DFT results

We ran DFT-r2SCAN on Sr2In3Sn2 [C2/m] and found that its Sr 4d PDOS at EF (states/eV/Sr atom) is 0.26, its In 5s PDOS at EF (states/eV/In atom) is 0.053, its In 5p PDOS at EF (states/eV/In atom) is 0.21, its Sn 5s PDOS at EF (states/eV/Sn atom) is 0.029 and its Sn 5p PDOS at EF (states/eV/Sn atom) is 0.25. We ran DFT-r2SCAN on Ba1 Ni1 Si1 [P2_13] and found that its Ba 5d PDOS at EF (states/eV/Ba atom) is 0.19, its Ni 3d PDOS at EF (states/eV/Ni atom) is 0.19 and its Si 3p PDOS at EF (states/eV/Si atom) is 0.24. When Sc3Ni3Zn8 [Immm] is calculated with DFT-r2SCAN, the Sc 3d PDOS at EF (states/eV/Sc atom) is 1.01, the Ni 3d PDOS at EF (states/eV/Ni atom) is 0.52 and the Zn 3d PDOS at EF (states/eV/Zn atom) is 0.012. We ran DFT-r2SCAN on Ca1 In6 Ni4 [I-42m] and found that its Ca 3d PDOS at EF (states/eV/Ca atom) is 0.34, its Ni 3d PDOS at EF (states/eV/Ni atom) is 0.56, its In 5s PDOS at EF (states/eV/In atom) is 0.038 and its In 5p PDOS at EF (states/eV/In atom) is 0.40. When Cu2AgZn2 [C2/m] is calculated with DFT-r2SCAN, the Cu 3d PDOS at EF (states/eV/Cu atom) is 0.068, the Ag 4d PDOS at EF (states/eV/Ag atom) is 0.036 and the Zn 3d PDOS at EF (states/eV/Zn atom) is 0.006. When Cu3 Mg3 Y1 [P6_3/m] is calculated with DFT-r2SCAN, the Y 4d PDOS at EF (states/eV/Y atom) is 1.03 and the Cu 3d PDOS at EF (states/eV/Cu atom) is 0.063. We ran DFT-r2SCAN on Zr2Ni2As3 [C2/m] and found that its Zr 4d PDOS at EF (states/eV/Zr atom) is 0.46, its Ni 3d PDOS at EF (states/eV/Ni atom) is 0.63, its As 4s PDOS at EF (states/eV/As atom) is 0.015 and its As 4p PDOS at EF (states/eV/As atom) is 0.26. When Na4MnPu3Se8 [R-3m] is calculated with r2SCAN+rVV10, the Mn 3d PDOS at EF (states/eV/Mn atom) is 0.022, the Pu 6d PDOS at EF (states/eV/Pu atom) is 0.039, the Pu 5f PDOS at EF (states/eV/Pu atom) is 2.73 and the Se 4p PDOS at EF (states/eV/Se atom) is 0.045. When Pd4Au3Ge [I4/mmm] is calculated with DFT-r2SCAN, the Pd 4d PDOS at EF (states/eV/Pd atom) is 0.33, the Au 5d PDOS at EF (states/eV/Au atom) is 0.15, the Ge 4s PDOS at EF (states/eV/Ge atom) is 0.065 and the Ge 4p PDOS at EF (states/eV/Ge atom) is 0.59. When La2Sc2Mg15 [R-3m] is calculated with DFT-r2SCAN, the La 5d PDOS at EF (states/eV/La atom) is 1.42, the La 4f PDOS at EF (states/eV/La atom) is 0.13 and the Sc 3d PDOS at EF (states/eV/Sc atom) is 1.81. When In3 Mg1 Na4 [P-4m2] is calculated with DFT-r2SCAN, the In 5s PDOS at EF (states/eV/In atom) is 0.032 and the In 5p PDOS at EF (states/eV/In atom) is 0.58. We ran r2SCAN+rVV10 on Ba6PtN [P-31m] and found that its Ba 5d PDOS at EF (states/eV/Ba atom) is 0.51, its Pt 5d PDOS at EF (states/eV/Pt atom) is 0.047 and its N 2p PDOS at EF (states/eV/N atom) is 0.24. When Al2 Bi1 Sr5 [I4/mcm] is calculated with DFT-r2SCAN, the Sr 4d PDOS at EF (states/eV/Sr atom) is 0.35, the Al 3p PDOS at EF (states/eV/Al atom) is 0.54, the Bi 6s PDOS at EF (states/eV/Bi atom) is 0.003 and the Bi 6p PDOS at EF (states/eV/Bi atom) is 0.070. When Au2 Ca2 Cu1 [Immm] is calculated with DFT-r2SCAN, the Ca 3d PDOS at EF (states/eV/Ca atom) is 0.39, the Cu 3d PDOS at EF (states/eV/Cu atom) is 0.067 and the Au 5d PDOS at EF (states/eV/Au atom) is 0.052. When Na3Sr(BO3)2 [P-3m1] is calculated with DFT-r2SCAN, the Sr 4d PDOS at EF (states/eV/Sr atom) is 0.058, the B 2p PDOS at EF (states/eV/B atom) is 0.002 and the O 2p PDOS at EF (states/eV/O atom) is 0.66. When TlMnHfS3 [Cmcm] is calculated with DFT-r2SCAN, the Tl 6s PDOS at EF (states/eV/Tl atom) is 0.008, the Tl 6p PDOS at EF (states/eV/Tl atom) is 0.16, the Mn 3d PDOS at EF (states/eV/Mn atom) is 0.42, the Hf 5d PDOS at EF (states/eV/Hf atom) is 0.72 and the S 3p PDOS at EF (states/eV/S atom) is 0.050. When La2PdZrS5 [Cmc21] is calculated with DFT-r2SCAN, the La 5d PDOS at EF (states/eV/La atom) is 0.020, the La 4f PDOS at EF (states/eV/La atom) is 0.014, the Pd 4d PDOS at EF (states/eV/Pd atom) is 0.15, the Zr 4d PDOS at EF (states/eV/Zr atom) is 0.12 and the S 3p PDOS at EF (states/eV/S atom) is 0.033. When Co2 In2 Ir2 Mn1 Ti1 [P-4m2] is calculated with DFT-r2SCAN, the Ti 3d PDOS at EF (states/eV/Ti atom) is 0.38, the Mn 3d PDOS at EF (states/eV/Mn atom) is 0.28, the Co 3d PDOS at EF (states/eV/Co atom) is 0.43, the Ir 5d PDOS at EF (states/eV/Ir atom) is 0.24, the In 5s PDOS at EF (states/eV/In atom) is 0.013 and the In 5p PDOS at EF (states/eV/In atom) is 0.17. When La3 Se5 [P6_3/mcm] is calculated with r2SCAN+rVV10, the La 5d PDOS at EF (states/eV/La atom) is 0.012, the La 4f PDOS at EF (states/eV/La atom) is 0.010 and the Se 4p PDOS at EF (states/eV/Se atom) is 0.075. When Au1 Zr2 [C2/m] is calculated with DFT-r2SCAN, the Zr 4d PDOS at EF (states/eV/Zr atom) is 0.87 and the Au 5d PDOS at EF (states/eV/Au atom) is 0.070. We ran r2SCAN+rVV10 on Bi2 Co1 La5 [Pbam] and found that its La 5d PDOS at EF (states/eV/La atom) is 0.80, its La 4f PDOS at EF (states/eV/La atom) is 0.075, its Co 3d PDOS at EF (states/eV/Co atom) is 0.34, its Bi 6s PDOS at EF (states/eV/Bi atom) is 0.006 and its Bi 6p PDOS at EF (states/eV/Bi atom) is 0.12. When bcc neodymium [Im-3m] is calculated with DFT-r2SCAN, the Nd 5d PDOS at EF (states/eV/Nd atom) is 1.42. We ran DFT-r2SCAN on Au3 Ba1 La1 [Cmcm] and found that its Ba 5d PDOS at EF (states/eV/Ba atom) is 0.51, its La 5d PDOS at EF (states/eV/La atom) is 1.08, its La 4f PDOS at EF (states/eV/La atom) is 0.10 and its Au 5d PDOS at EF (states/eV/Au atom) is 0.046. When cubic Laves phase titanium diberyllide is calculated with DFT-r2SCAN, the Ti 3d PDOS at EF (states/eV/Ti atom) is 0.64. When Sb2Se [P-3m1] is calculated with r2SCAN+rVV10, the Sb 5s PDOS at EF (states/eV/Sb atom) is 0.006, the Sb 5p PDOS at EF (states/eV/Sb atom) is 0.048 and the Se 4p PDOS at EF (states/eV/Se atom) is 0.015. We ran DFT-r2SCAN on YCd2 [P6/mmm] and found that its Y 4d PDOS at EF (states/eV/Y atom) is 1.26 and its Cd 4d PDOS at EF (states/eV/Cd atom) is 0.014. We ran DFT-r2SCAN on Nb5Ge3 [I4/mcm] and found that its Nb 4d PDOS at EF (states/eV/Nb atom) is 0.58, its Ge 4s PDOS at EF (states/eV/Ge atom) is 0.005 and its Ge 4p PDOS at EF (states/eV/Ge atom) is 0.084. When Ba1 Pt5 Si12 [C2/m] is calculated with DFT-r2SCAN, the Ba 5d PDOS at EF (states/eV/Ba atom) is 0.24, the Pt 5d PDOS at EF (states/eV/Pt atom) is 0.095 and the Si 3p PDOS at EF (states/eV/Si atom) is 0.15. We ran DFT-r2SCAN on Ir2 Pt1 Rh6 [C2/m] and found that its Rh 4d PDOS at EF (states/eV/Rh atom) is 1.25, its Ir 5d PDOS at EF (states/eV/Ir atom) is 0.96 and its Pt 5d PDOS at EF (states/eV/Pt atom) is 0.81. We ran DFT-r2SCAN on Y6PtAs2Se3 [C2/m] and found that its Y 4d PDOS at EF (states/eV/Y atom) is 0.73, its Pt 5d PDOS at EF (states/eV/Pt atom) is 0.10, its As 4s PDOS at EF (states/eV/As atom) is 0.003, its As 4p PDOS at EF (states/eV/As atom) is 0.074 and its Se 4p PDOS at EF (states/eV/Se atom) is 0.077. We ran DFT-r2SCAN on TiTa2Rh5 [Pbam] and found that its Ti 3d PDOS at EF (states/eV/Ti atom) is 1.31, its Ta 5d PDOS at EF (states/eV/Ta atom) is 0.63 and its Rh 4d PDOS at EF (states/eV/Rh atom) is 0.49. We ran r2SCAN+rVV10 on Cd2 Eu2 K1 Sb3 [Pnma] and found that its Eu 5d PDOS at EF (states/eV/Eu atom) is 0.055, its Eu 4f PDOS at EF (states/eV/Eu atom) is 0.25, its Cd 4d PDOS at EF (states/eV/Cd atom) is 0.001, its Sb 5s PDOS at EF (states/eV/Sb atom) is 0.002 and its Sb 5p PDOS at EF (states/eV/Sb atom) is 0.052.